First-principles data

| Formula | Symmetry | System | Method | Remark | Result | measured |
|---|---|---|---|---|---|---|
| AgRhLa2 | P21/m | - | DFT-r2SCAN | - | ΔE_hull 0.0 meV/atom; cohesive energy (E_coh) 4.61 eV/atom; density of states at the Fermi level 0.71 per eV per atom; unrenormalized Sommerfeld coefficient γ0 6.72 mJ/(mol K²); calculated density 7.61 g/cc | - |
| Cr13Mn3 | Amm2 | - | DFT-r2SCAN | - | ΔE_hull 24 meV/atom; cohesive energy (E_coh) 3.41 eV/atom; density of states at the Fermi level 0.40 per eV per atom; unrenormalized Sommerfeld coefficient γ0 15.2 mJ/(mol K²); calculated density 6.53 g/cc | - |
| Os5Re4B | P-6m2 | - | r²SCAN, quasi-harmonic to first order, at constant pressure, with the electrons' part, if any | - | heat capacity at constant pressure at 300 K (r2SCAN) 231 J/(mol K) | - |
| ZnRh5La2B2 | P4/mbm | - | DFT-r2SCAN | - | ΔE_hull 96 meV/atom; cohesive energy (E_coh) 5.52 eV/atom; density of states at the Fermi level 0.33 per eV per atom; unrenormalized Sommerfeld coefficient γ0 7.7 mJ/(mol K²); calculated density 9.61 g/cc | - |
| PdSn3P4 | Fmm2 | - | PBEsol+DMFT | - | electronic specific heat coefficient 0.656 mJ/(mol K²) | - |
| PtTi3C2 | P63/mmc | - | DFT-r2SCAN | - | ΔE_hull 36 meV/atom; cohesive energy (E_coh) 6.79 eV/atom; density of states at the Fermi level 0.58 per eV per atom; unrenormalized Sommerfeld coefficient γ0 8.22 mJ/(mol K²); calculated density 8.27 g/cc; formation enthalpy with spin-orbit coupling -0.954 eV/atom | - |
| amorphous Fe52Cr25B23 | - | - | DFT-r2SCAN | a learned potential made the glass | vibrational entropy at 300 K 2.92 k_B per atom; E_ZPE 50.7 meV/atom | - |
| VNa8P4 | Fd-3m | - | DFT-r2SCAN | - | ΔE_hull 0.0 meV/atom; cohesive energy (E_coh) 2.61 eV/atom; density of states at the Fermi level 0.17 per eV per atom; unrenormalized Sommerfeld coefficient γ0 5.2 mJ/(mol K²); calculated density 2.02 g/cc | - |
| Al2CuBa | R-3m | - | DFT-r2SCAN | - | ΔE_hull 70 meV/atom; cohesive energy (E_coh) 3.53 eV/atom; density of states at the Fermi level 0.47 per eV per atom; unrenormalized Sommerfeld coefficient γ0 4.40 mJ/(mol K²); calculated density 4.26 g/cc | - |
| thulium nickelate (TmNiO3) | Pnma | - | r²SCAN+U | - | ΔE_hull 0.0 meV/atom; density of states at the Fermi level 0.13 per eV per atom; unrenormalized Sommerfeld coefficient γ0 1.45 mJ/(mol K²); calculated density 8.90 g/cc; μ_net without 4f moments 1 μB per formula unit | - |
| GaCo2Ge | P4/mmm | - | DFT-r2SCAN | - | ΔE_hull 90 meV/atom; cohesive energy (E_coh) 4.10 eV/atom; density of states at the Fermi level 0.30 per eV per atom; unrenormalized Sommerfeld coefficient γ0 2.84 mJ/(mol K²); calculated density 9.14 g/cc | - |
| ScHfFe2Al4 | Pm | - | DFT-r2SCAN | - | ΔE_hull 101 meV/atom; cohesive energy (E_coh) 4.59 eV/atom; density of states at the Fermi level 0.51 per eV per atom; unrenormalized Sommerfeld coefficient γ0 9.60 mJ/(mol K²); calculated density 5.71 g/cc; formation enthalpy with spin-orbit coupling -0.328 eV/atom | - |
| CoZrB glass (atomic ratio Co:Zr:B = 65:20:15) | - | - | DFT-r2SCAN | a learned potential made the glass | vibrational entropy at 300 K 3.38 k_B per atom; E_ZPE 42.6 meV/atom | - |
| Ca8Rh2Au3 | Cmmm | - | DFT-r2SCAN | - | ΔE_hull 65 meV/atom; cohesive energy (E_coh) 3.43 eV/atom; density of states at the Fermi level 0.36 per eV per atom; unrenormalized Sommerfeld coefficient γ0 11.2 mJ/(mol K²); calculated density 5.34 g/cc; formation enthalpy with spin-orbit coupling -0.531 eV/atom | - |
| Ca2Ag3Zn2 | C2/m | - | DFT-r2SCAN | - | ΔE_hull 27 meV/atom; cohesive energy (E_coh) 2.50 eV/atom; density of states at the Fermi level 0.40 per eV per atom; unrenormalized Sommerfeld coefficient γ0 6.65 mJ/(mol K²); calculated density 6.04 g/cc | - |
| Rh4InSe8 | F-43m | - | DFT-r2SCAN | - | ΔE_hull 21 meV/atom; cohesive energy (E_coh) 3.94 eV/atom; density of states at the Fermi level 0.94 per eV per atom; unrenormalized Sommerfeld coefficient γ0 28.9 mJ/(mol K²); calculated density 6.45 g/cc | - |
| Li3NaGeO4 | I41/a | - | DFT-r2SCAN | - | lattice vibrational entropy at 50 K 8.1 J/(mol K); lattice vibrational entropy at 100 K 36.0 J/(mol K); lattice vibrational entropy at 200 K 100.8 J/(mol K); lattice vibrational entropy at 298 K 160.2 J/(mol K); lattice vibrational entropy at 600 K 291.6 J/(mol K); lattice vibrational entropy at 1000 K 400.5 J/(mol K) | - |
| Ag7Ni | Fmmm | - | PBEsol+DMFT | - | electronic specific heat coefficient 11.200 mJ/(mol K²) | - |
| Hf3MoSi2 | P2/m | - | PBEsol+DMFT | - | electronic specific heat coefficient 11.376 mJ/(mol K²) | - |
| Pt2Mo2Se7Te | P3m1 | on the lattice of Zr2Pt2Se7Te | PBEsol+DMFT | - | electronic specific heat coefficient 33.10 mJ/(mol K²) | - |
| Ga3Se4 | P-43m | - | r²SCAN+rVV10 | - | ΔE_hull 141 meV/atom; cohesive energy (E_coh) 3.39 eV/atom; density of states at the Fermi level 0.36 per eV per atom; unrenormalized Sommerfeld coefficient γ0 5.95 mJ/(mol K²); calculated density 4.93 g/cc | - |
| TlVO2(SO4)·3H2O | P21 | - | DFT-r2SCAN | - | heat capacity Cv at 50 K 61 J/(mol K); heat capacity Cv at 100 K 122 J/(mol K); heat capacity Cv at 200 K 203 J/(mol K); heat capacity Cv at 298 K 256 J/(mol K); heat capacity Cv at 600 K 338 J/(mol K); heat capacity Cv at 1000 K 380 J/(mol K) | - |
| SiC:H glass (38 at.% Si, 27 at.% C and 35 at.% H, ρ = 2.136 g/cm³) | - | - | r²SCAN+rVV10 | a learned potential made the glass; the alloy has partly unmixed | vibrational entropy at 300 K 1.167 k_B per atom; E_ZPE 145 meV/atom | - |
| amorphous Zr62Ti38 | - | - | DFT-r2SCAN | a learned potential made the glass; some cells are partly ordered | vibrational entropy at 300 K 4.45 k_B per atom; E_ZPE 27.4 meV/atom | - |
| MnCoTeO6 | P42nm | - | r²SCAN+U | - | heat capacity Cv at 50 K 12.6 J/(mol K); heat capacity Cv at 100 K 52.2 J/(mol K); heat capacity Cv at 200 K 122.4 J/(mol K); heat capacity Cv at 298 K 162.9 J/(mol K); heat capacity Cv at 600 K 205.2 J/(mol K); heat capacity Cv at 1000 K 216.9 J/(mol K) | - |
| Al8Rh2Fe | Immm | (001) surface, 5.3 Å film | PBEsol+DMFT | not the ground state | electronic specific heat coefficient 12.75 mJ/(mol K²) | - |
| mercury telluride (HgTe) | F-43m | - | DFT-r2SCAN | - | Grüneisen constant γ at 300 K 0.720; isobaric heat capacity Cp at T = 300 K 49.28 J/(mol K); 298.15 K entropy 108.78 J/(mol K) | Grüneisen parameter = 0.46 (high-temperature value, thermal expansion), heat capacity = 53.8 J/(mol K) (300 K), standard entropy = 27 cal/(mol K) (298 K) |
| Al4Ga3InCa2 | P-4m2 | - | DFT-r2SCAN | - | ΔE_hull 73 meV/atom; cohesive energy (E_coh) 3.27 eV/atom; density of states at the Fermi level 0.25 per eV per atom; unrenormalized Sommerfeld coefficient γ0 6.0 mJ/(mol K²); calculated density 4.04 g/cc | - |
| Ga3AgAs2Se2 | P-4m2 | - | DFT-r2SCAN | - | lattice vibrational entropy at 50 K 44.8 J/(mol K); lattice vibrational entropy at 100 K 112.8 J/(mol K); lattice vibrational entropy at 200 K 220.8 J/(mol K); lattice vibrational entropy at 298 K 293.6 J/(mol K); lattice vibrational entropy at 600 K 428.8 J/(mol K); lattice vibrational entropy at 1000 K 529.6 J/(mol K) | - |
| FeMnP2 | Pmc21 | - | DFT-r2SCAN | - | ΔE_hull 4 meV/atom; cohesive energy (E_coh) 4.17 eV/atom; density of states at the Fermi level 0.32 per eV per atom; unrenormalized Sommerfeld coefficient γ0 3.04 mJ/(mol K²); calculated density 6.06 g/cc | - |
| Si17.2Y11.3Al8O63.4 glass | - | - | r²SCAN+rVV10 | a learned potential made the glass | vibrational entropy at 300 K 1.94 k_B per atom; E_ZPE 88.9 meV/atom | - |
| Ta2MgN4 | P4122 | - | PET-MAD, harmonic, at constant volume, on a structure that the potential relaxed and DFT didn't | - | constant-volume heat capacity CV at 298 K (MLIP, harmonic approximation) 127.4 J/(mol K) | - |